HSE12s predicts that CuSnPTe (#160) has a cell volume V (hexagonal axes) of 309.1 Å³ and a number of atoms in the cell of 12.
GGA-PBEsol predicts that CaTi2V2N5 (C2/m) has a cell volume V of 193.0 Å³ and a number of atoms in the cell of 20.
r²SCAN predicts that MoCu4 (#139) has a cell volume V (10 atoms) of 123.1 Å³.
GGA-PBEsol predicts that cubic perovskite PbZrO3 has a cell volume V (5 atoms) of 71.01 Å³.
r2SCAN+U gives Li5CrBr4Cl4 (#65) a cell volume V (28 atoms) of 583.2 Å³.
PET-OMat-S+D3(BJ) (machine-learned potential) predicts that CdHg2ZnTe4 (#156) has a cell volume V of 266.3 Å³ and a number of formula units Z of 1.
HSEsol predicts that CsSbN (#12) has a cell volume V of 445.9 Å³ and a number of atoms in the cell of 12.
r2SCAN+D3(BJ)-ATM predicts that NbSe2 (#194) has a cell volume V (6 atoms) of 135.4 Å³.
r²SCAN gives CoGe2 (C2/m) a cell volume V of 171.2 Å³ and a number of atoms in the cell of 12.
r²SCAN gives Pt5S4 (P21/c) a cell volume V (Z = 2) of 303.6 Å³.
PET-OMat-S (machine-learned potential) predicts that Na9Pb4 (Cmcm) has a cell volume V (52 atoms) of 1588 Å³.
GGA-PBE predicts that NiAs-type NiBi (P63/mmc) has a cell volume V (4 atoms) of 79.35 Å³.
GGA-PBEsol predicts that Ti2CuAl (#47) has a cell volume V of 58.79 Å³, a number of formula units Z of 1 and a volume per atom of 14.70 Å³.
r²SCAN gives HgPbSe (#129) a cell volume V (6 atoms) of 174.6 Å³ and a volume per atom of 29.10 Å³.
WC predicts that CaMoO4 (P4/nbm) has a cell volume V of 150.5 Å³ and a number of formula units Z of 2.
PET-OMat-S (machine-learned potential) predicts that Rh3Cu (#47) has a cell volume V of 54.29 Å³ and a number of atoms in the cell of 4.
LDA predicts that Sr2TiMnO6 (#123) (remark: not the ground state) has a cell volume V (10 atoms) of 110.1 Å³.
MACE-MPA-0 (machine-learned potential) predicts that Sc6ZnCd4Si (Amm2) has a cell volume V of 500.9 Å³ and a number of atoms in the cell of 24.
HISS+SOC predicts that TiHfZr2 (#123) has a cell volume V (4 atoms) of 87.95 Å³.
r²SCAN gives WMo9 (#123) a cell volume V (10 atoms) of 156.6 Å³.
WC predicts that NaLaPb2O6 (I-42m) has a cell volume V (Z = 2) of 296.5 Å³ and a volume per atom of 14.83 Å³.
r²SCAN gives V4H7 (#215) a cell volume V of 71.50 Å³ and a number of formula units Z of 1.
PET-OMat-S (machine-learned potential) predicts that LaCoCuSi2 (#129) has a cell volume V (Z = 2) of 165.5 Å³ and a volume per atom of 16.55 Å³.
PET-OMat-S+D3(BJ) (machine-learned potential) gives Cd4ZnHgSSe5 (P1) a cell volume V of 651.6 Å³ and a number of formula units Z of 2.
r²SCAN predicts that Pb2ScSbO6 (#205) has a cell volume V (Z = 4) of 539.2 Å³ and a volume per atom of 13.48 Å³.
LDA gives AuGaS2 (#187) a cell volume V (Z = 2) of 174.8 Å³.
LDA predicts that Co3Pd4 (C2/m) has a cell volume V (Z = 2) of 176.5 Å³.
r²SCAN predicts that RbKBa2P2 (P-4m2) has a cell volume V of 229.4 Å³ and a number of formula units Z of 1.
GGA-PBEsol gives Cu2ZrP2 (#164) a cell volume V (5 atoms) of 74.94 Å³.
r2SCAN+rVV10 predicts that 6H-Ba4Ta2O9 (#176) has a cell volume V (30 atoms) of 524.1 Å³.
r²SCAN gives Sr2GaIrO6 (#14) a cell volume V of 239.0 Å³ and a number of formula units Z of 2.
MACE-MPA-0 (machine-learned potential) predicts that CdHg2ZnTeS3 (Cm) has a cell volume V of 438.7 Å³ and a number of formula units Z of 2.